DFT results

Task: estimate the r²SCAN result for SrCo2Sn8 (Cccm, orthorhombic).
Answer: DOS(EF) (with SOC) 0.45 per eV per atom

Task: estimate the r²SCAN result for Co16B15 (Cm, monoclinic) (remark: the magnetic order is undecided).
Answer: net spin moment 0.0 μB/atom

Q: What does r2SCAN+rVV10 give for Sc4Se5 (C2/c, monoclinic)?
A: The ρ is 4.85 g/cm³, the formation energy with respect to competing phases is -3 meV atom⁻¹, the atomization energy per atom is 5.35 eV atom⁻¹ and the N(EF) is 0.40 per eV per atom.

Task: estimate the r2SCAN and r2SCAN+rVV10 result for SeS (C2) (remark: signs depend on the cell's orientation).
Answer: r61 (electronic contribution) 3.43 pm/V, r12 (electronic contribution) 3.46 pm/V, r63 (electronic contribution) 3.33 pm/V, r41 (electronic contribution) 1.78 pm/V, r22 (electronic contribution) 1.05 pm/V and r52 (electronic contribution) 1.88 pm/V

Task: estimate the r2SCAN+rVV10 with HSE06 band edges result for Mg on Zn's site in Mg4ZnSe5 (R3m) (in the growth that favours it most).
Answer: defect formation energy at the valence band maximum (q = +2) 0.74 eV, defect formation energy at the valence band maximum (q = +1) 0.24 eV and defect formation energy at the valence band maximum (q = 0) -0.09 eV

Q: What does N12 give for BiTe3 (P4/mmm, tetragonal)?
A: The lowest optical-branch frequency at the BZ center (negative for an imaginary mode) is 36.20 cm⁻¹.

Task: estimate the r²SCAN result for NbSe (P-6m2, hexagonal).
Answer: ρ 8.009 g/cm³, ⟨dNN⟩ 2.639 Å, unit cell dimension a 3.440 Å, unit cell dimension c 3.477 Å and average distance from Se to its 6 nearest neighbors 2.639 Å

Task: estimate the r2SCAN+U result for Fe7O2F14 (P-1, triclinic).
Answer: VB1–VB2 splitting in the spin channel of the VBM 0.01 eV and absolute energy difference between the majority- and minority-spin VBMs 0.81 eV

Task: estimate the r²SCAN result for Ti5N2 (C2/c).
Answer: bare conduction-electron plasma energy Ep 2.07 eV, minimum unscreened ħω_p over polarizations 1.87 eV, lowest plasmon energy ħω_pl 14.04 eV, total solar absorptance of an opaque surface 45 %, fraction of daylight transmitted by a 10-nm-thick film 24 % and energy width ΔE of the hyperbolic window 0.00 eV

Q: What does LDA give for SnIBr2 (C2/m, monoclinic)?
A: The directionally averaged hole effective mass (harmonic mean) is 2.367 m_e.

Q: What does r²SCAN give for MgRh6SiSb3 (P-6m2, hexagonal)?
A: The theoretical bandgap energy is 0.0 eV.

Q: What does r²SCAN give for InS (Pnnm, orthorhombic) (at 300 K)?
A: The Λ_median of heat-carrying phonons is 92 nm, the median group speed of heat-conducting phonon modes is 1.9 km/s and the κ-weighted median phonon relaxation time is 43 ps.